Simulation summary

r2SCAN+rVV10 gives triclinic Bi2NiS5 [#1] a unit cell volume (Z = 8) of 1456 Å³.